First-principles data

- Cu$_3$Se$_2$TaTe$_2$ (#216): r2SCAN+rVV10 B$_0$ 40 GPa
- Pd$_3$RhSi$_2$ (#26): DFT-r2SCAN B$_0$ 194 GPa
- Na4SnS4 (P-421c): DFT-r2SCAN B$_0$ 26 GPa
- GeV$_5$ (#65): DFT-r2SCAN B$_0$ 168 GPa
- Mn$_5$N$_4$O (#71): DFT-r2SCAN B$_0$ 179 GPa
- Be$_3$Ru (#59): DFT-r2SCAN B$_0$ 184 GPa
- CaGaLaSi (#38): DFT-HSE06 B$_0$ 56 GPa
- AlCoGaO$_4$ (#91): r2SCAN+U B$_0$ 204 GPa
- EuRh$_2$Si$_2$ (#139): DFT-r2SCAN B$_0$ 123 GPa
- AgRu$_2$Zn$_9$ (#123): DFT-r2SCAN B$_0$ 132 GPa
- CaCuSb (#129): DFT-PBEsol B$_0$ 59 GPa
- La3Cu3Zn8 (Immm): DFT-r2SCAN B$_0$ 75 GPa
- Cd$_4$N$_7$Ti$_8$ (#164): DFT-r2SCAN B$_0$ 160 GPa
- Ge$_3$Hf$_5$ (#193): DFT-r2SCAN B$_0$ 141 GPa
- AgSbTe (#12): r2SCAN+rVV10 B$_0$ 36 GPa
- Bi$_3$Sb$_2$TeY$_6$ (#12): r2SCAN+rVV10 B$_0$ 64 GPa